Simulation summary

- ScRu2Bi [Fm-3m]: DFT (r2SCAN) volume-normalized absorption cross section of a small nanosphere in water (400–700 nm) 9.5 μm²/μm³, volume-normalized absorption cross section of a small nanosphere in water (700–1350 nm) 2.2 μm²/μm³
- Na2BaNpCl8 [P2/m, no. 10]: r2SCAN+U minimum Np–Cl interatomic distance 2.60 Å, minimum Na–Cl interatomic distance 2.72 Å, minimum Ba–Cl interatomic distance 2.93 Å